First-principles data

Ga2N (R3m, #160)
functional: r²SCAN
unit-cell volume (hexagonal axes): 736.6 Å³
number of formula units Z: 18
volume per atom: 13.64 Å³

AlAs2Ga3Sb2 (Cm, #8)
functional: SevenNet-l3i5 (machine-learned potential)
cell volume: 429.9 Å³
number of atoms in the cell: 16